{"formula": "ZrAg2S3", "sg": "#9", "xc": "r2SCAN", "density [g/cm³]": 5.54}
{"formula": "Zr14Te13", "sg": "#187", "case": "non-spin-polarized", "xc": "r2SCAN", "density [g/cm³]": 7.42, "cohesive energy [eV/atom]": 4.98, "states at Fermi level [per eV per atom]": 0.491}
{"formula": "Pd7SbAs2", "sg": "#139", "xc": "r2SCAN", "density [g/cm³]": 10.19, "energy above competing phases [meV/atom]": 20, "cohesive energy [eV/atom]": 4.08, "states at Fermi level [per eV per atom]": 0.51}
{"formula": "amorphous Fe–Hf–B (61 at.% Fe, 19 at.% Hf and 20 at.% B)", "xc": "r2SCAN", "remark": "a learned potential made the glass", "density [g/cm³]": 9.500, "formation energy [eV/atom]": -0.060}
{"formula": "amorphous Hf-Sc-O-N (cation ratio Hf:Sc = 63:37, N/(N+O) = 0.5)", "xc": "r2SCAN+rVV10", "remark": "a learned potential made the glass", "density [g/cm³]": 7.966, "Young's modulus [GPa]": 162, "mean coordination of the cations": 5.71, "mean bond length [Å]": 2.135, "formation energy [eV/atom]": -2.73}
{"formula": "Be2Hg2S3Te", "sg": "#8", "xc": "r2SCAN", "density [g/cm³]": 6.107, "mean distance to the nearest neighbour [Å]": 2.236, "lattice constant a [Å]": 13.26, "lattice constant b [Å]": 3.936, "lattice constant c [Å]": 6.800, "β of the conventional cell [°]": 99.92}
{"formula": "CeICl", "sg": "#186", "xc": "r2SCAN+U", "density [g/cm³]": 4.63, "energy above competing phases [meV/atom]": 9}
{"formula": "MoNb2MnN2", "sg": "#99", "xc": "r2SCAN", "density [g/cm³]": 8.53, "cohesive energy [eV/atom]": 6.02, "states at Fermi level [per eV per atom]": 0.495}
{"formula": "VZrS4", "sg": "#12", "xc": "r2SCAN+rVV10", "density [g/cm³]": 3.68}
{"formula": "amorphous Zn0.3In0.26Sn0.23Ga0.21Ox", "xc": "r2SCAN+rVV10", "remark": "a learned potential made the glass", "density [g/cm³]": 6.204, "Young's modulus [GPa]": 107.235, "mean coordination of the cations": 5.082, "mean bond length [Å]": 2.043, "formation energy [eV/atom]": -1.769}
{"formula": "MoNaIO6", "sg": "#18", "xc": "r2SCAN+rVV10", "density [g/cm³]": 4.56, "energy above competing phases [meV/atom]": 22, "cohesive energy [eV/atom]": 4.33}
{"formula": "amorphous Si82Y12Al6 oxynitride with 56% N", "xc": "r2SCAN+rVV10", "remark": "a learned potential made the glass", "density [g/cm³]": 3.228, "Young's modulus [GPa]": 165.133, "mean coordination of the cations": 4.269, "mean bond length [Å]": 1.824, "formation energy [eV/atom]": -1.950}